Calculated properties

RbClF6 (R-3m) by r2SCAN+D3(BJ)-ATM -> wavenumber of the lowest-lying optical phonon at the Brillouin zone centre (negative if imaginary) -42.10 cm^-1, average ε∞ 2.421, long-wavelength refractive index n∞ averaged over polarisation directions 1.556, birefringence (ne − no) 0.032
C₆N₆O₃ (P6₃/m), pressurized to 4 GPa by r2SCAN+D3(BJ) -> wavenumber of the lowest-lying optical phonon at the Brillouin zone centre (negative if imaginary) 89.34 cm^-1
Sn₆PdSr₂(1 1 0) surface (Cmce) by r2SCAN meta-GGA -> E_vac − EF 3.71 eV
Sc3Hf2TaPt6 (Cmmm) by DFT (PBEsol) -> DOS within ~0.4 eV of EF 0.810 states/eV per atom
fluorite-type CoSi2 (Fm-3m) by DFT (PBEsol) -> wavenumber of the lowest-lying optical phonon at the Brillouin zone centre (negative if imaginary) 340.1 cm^-1
orthorhombic ZrCaO₃ (Pnma), antisite calcium on the zirconium sublattice (CaZr), Δμ at the growth limit of lowest defect ΔHf by r2SCAN with HSE06 band edges (remark: further charges may be stable) -> defect formation energy of the 0 charge state for EF at the valence band edge 4.14 eV, defect formation energy of the -1 charge state for EF at the valence band edge 4.82 eV, defect formation energy of the -2 charge state for EF at the valence band edge 6.13 eV
Ga₇AuLa₂ (P4mm) by r2SCAN meta-GGA -> σ_abs/V for a small spherical nanoparticle in water at λ = 400–700 nm 12 μm²/μm³, σ_abs/V for a small spherical nanoparticle in water at λ = 700–1350 nm 4.0 μm²/μm³
MgAl2Br8 (C2/c) by r2SCAN+rVV10 shifted to the HSE06 gap -> index of refraction for 589 nm light polarized perpendicular to the bc-plane 1.82, real part of the refractive index for E ∥ b at 589 nm 1.83, c-axis refractive index at 589 nm 1.85
ordered Zr₀.₇₅Ti₀.₂₅O₂ (I4̄2m) by r2SCAN meta-GGA -> average partial charge on zirconium by Bader partitioning 2.71 e, average partial charge on titanium by Bader partitioning 2.31 e, average partial charge on oxygen by Bader partitioning -1.30 e
RuNb₅ (P4/mmm), -1% isotropic strain within the (001) plane by r2SCAN meta-GGA -> DOS within ~0.2 eV of EF 0.718 states/eV per atom, strain energy Es 4.212 meV/atom, mean in-plane stress σ∥ (positive = tensile) -3.582 GPa
Al₃PdSc₄ (P4/mmm) by r2SCAN meta-GGA -> ⟨V_Bader⟩(Sc) 12.1 Å3, ⟨V_Bader⟩(Pd) 26.1 Å3, ⟨V_Bader⟩(Al) 25.5 Å3
AuIrBa₆ (R3), element: Ir by r2SCAN, calibrated -> δIS(¹⁹³Ir) 3.22 mm/s
FeSc₂SrO₆ (R3̄), neutral scandium vacancy (VSc), 30-atom simulation cell by r2SCAN meta-GGA -> DOS within ~0.4 eV of EF 0.030 states/eV per atom, spin polarization P close to the Fermi level -67.25 %, total spin magnetic moment of the cell 9 Bohr magnetons, maximum site-projected spin moment 2.451 Bohr magnetons
PuHO (P4/nmm) by r2SCAN meta-GGA -> valence-band separation Ev1 − Ev2 within the VBM spin channel 0.02 eV
Ga₂RhBa (Pmmn) by r2SCAN meta-GGA -> CIELAB lightness L* 76, a* 1, b* (CIELAB color) -4, CIELAB chroma C* 4
Zn₂₀Ru₂Y (Fd3̄m), 99Ru Mössbauer spectroscopy by r2SCAN meta-GGA -> Ru isomer shift relative to Ru metal -0.44 mm/s, Ru Mössbauer quadrupole coupling constant e²qQ -0.65 mm/s, Vzz at the Ru nucleus -8.37 ×10²¹ V/m², asymmetry parameter η of the Ru EFG tensor 0.00
Mg2B24C (P-4n2), holes by r2SCAN + SOC -> Seebeck coefficient at 600 K and a carrier concentration of 1e+18 cm⁻³ 701 μV/K, Seebeck coefficient at 600 K and a carrier concentration of 1e+19 cm⁻³ 503 μV/K, Seebeck coefficient at 600 K and a carrier concentration of 1e+20 cm⁻³ 307 μV/K, Seebeck coefficient at 600 K and a carrier concentration of 1e+21 cm⁻³ 124 μV/K
Al₃Zr (Pmmn) by r2SCAN meta-GGA -> per-atom electron population of the occupied Zr(4d) states 3.5, EF-referenced center of mass of the occupied Zr 4d partial DOS -1.99 eV, per-atom electron population of the occupied Al(3p) states 2.1, EF-referenced center of mass of the occupied Al 3p partial DOS -3.42 eV
tetragonal CaHCl (001)/tetragonal CuBSe₂ (101) by r2SCAN+rVV10 with HSE06 band edges -> valence band offset ΔEv (positive if lower in the substrate) -2.43 eV, conduction band offset ΔEc (positive if lower in the substrate) 0.151 eV
Y0.5Sc0.5Ni4As2 (P42/mnm), random alloy by r2SCAN meta-GGA -> mean nearest-neighbor Y–Ni bond distance 3.15 angstrom, mean nearest-neighbor Y–As bond distance 2.90 angstrom, mean nearest-neighbor Sc–Ni bond distance 3.14 angstrom, mean nearest-neighbor Sc–As bond distance 2.84 angstrom
SrUB₂O₆ (R3̄) by r2SCAN+U -> theoretical electronic band gap 2.04 eV
Hf₆BBi₂ (P6̄2m) by r2SCAN meta-GGA -> real permittivity ε′ at 633 nm 4.7, imaginary permittivity ε″ at 633 nm 23
CuYKS₃ (P2₁/m) by r2SCAN+rVV10 -> EF-referenced center of mass of the occupied S 3p partial DOS -2.10 eV
Ir (P4₂/mnm) by r2SCAN meta-GGA -> reflectance at 450 nm 70 %, reflectance at 550 nm 74 %, reflectance at 633 nm 74 %, reflectance at 650 nm 75 %